With r2SCAN meta-GGA, we obtain for LaPtAs [P63/mmc] a real part ε1 of the complex permittivity for 633 nm light of 7.2 and an ε2 at 633 nm of 17. Calculations on NiHf(BO3)2 [Pnn2] with r²SCAN+U yield a maximum on-site magnetic moment of 1.74 μ_B, a magnetization of 0.00 T and an energy of the lowest non-ferromagnetic order relative to the ferromagnetic state of -1 meV per magnetic atom. With r²SCAN+U, we obtain for CuZn3Fe8O16 [P-4m2] a maximum on-site magnetic moment of 4.00 μ_B, a magnetization of 0.00 T and an energy of the lowest non-ferromagnetic order relative to the ferromagnetic state of -8 meV per magnetic atom. With r²SCAN+rVV10, we obtain for FeNi3(110) grown on Li3N(10-10) (remark: this method failed a lab check: work of separation) a work of separation W_sep of 2.04 J/m2. Calculations on orthorhombic CdGaAsS [Pmn2_1] (wavelength: 530, thickness: 600, diameter: 10, bias: 0.5, gap: HSE06, bands: semilocal) with AMSET (on r²SCAN's bands) yield an electron mobility in the photodiode of 1123.1 cm² V⁻¹ s⁻¹ and a photodiode hole mobility μh of 208.8 cm² V⁻¹ s⁻¹. Calculations on tetragonal LiMgPdSn [P4_222] with PET-OMat-S (machine-learned potential) yield a bulk elastic modulus of 63 GPa. Calculations on the (331) surface of ZrNb3 [Fm-3m] with r2SCAN meta-GGA yield a surface energy σ of 2.10 J/m2. Calculations on tetragonal Ta2Si [I4/mcm] (-1.2% biaxial strain in the (110) plane) with HSE06 hybrid DFT yield a DOS within ~0.2 eV of EF of 0.378 states/eV per atom, an energy relative to the unstrained structure of 6.435 meV/atom and a ⟨σ∥⟩ (tension positive) of -5.686 GPa.